With DFT-r2SCAN, we obtain for Cd3Cu2Ge4S12 (I-4, tetragonal) a volume of the conventional unit cell of 929.9 Å³, a number of atoms in the cell of 42 and a volume per atom of 22.14 Å³.
With DFT-r2SCAN, we obtain for PbTl2Se2O8 (R-3m) a conventional cell volume (hexagonal axes, 39 atoms) of 643.2 Å³ and a volume per atom of 16.49 Å³.
With DFT-r2SCAN, we obtain for intermetallic Ta2Nb2Co (I4/mmm, tetragonal) a cell volume V of 163.4 Å³ and a number of formula units Z of 2.
Calculations on intermetallic RuRh3 (Pm-3m, cubic) with DFT-r2SCAN yield a volume of the conventional unit cell of 54.60 Å³ and a number of formula units Z of 1.
With PET-OMat-S (machine-learned potential), we obtain for Ge2ZrNbO6 (Pmm2, orthorhombic) a cell volume of 142.4 Å³ and a number of atoms in the cell of 10.
With r2SCAN+U, we obtain for the strontium calcium chromium oxide SrCa3Cr4O8 (P4/mmm, tetragonal) a unit cell volume (16 atoms) of 200.2 Å³ and a volume per atom of 12.51 Å³.
Calculations on tantalum ditelluride (TaTe2) (R3m, rhombohedral) with PBE+D3(BJ) yield a conventional cell volume (hexagonal axes, 9 atoms) of 230.3 Å³.
With PET-MAD-S 1.6 (machine-learned potential), we obtain for intermetallic AuInBi (R-3m, rhombohedral) a unit-cell volume (hexagonal axes, Z = 6) of 466.3 Å³ and a volume per atom of 25.91 Å³.